DFT results

Sr2NiO3Cl, (100) thin film, film thickness ~8 Å
functional: DFT (LDA)
electron work function: 4.65 eV